Calculated properties

r²SCAN run on Nb3AlB8 [P6/mmm] finished: total magnetic moment = 0.00 μB per formula unit
r2SCAN+U run on Ba3MgU2O9 [P-3m1] finished: total magnetic moment = 0.00 μB per formula unit